crystal, symmetry, functional, V/N [Å3/atom]
Ca4SrBa15, "P4/mmm, #123", r²SCAN, 60.6
PbMg4TeS2Se2, Cm, SOGGA, 21.8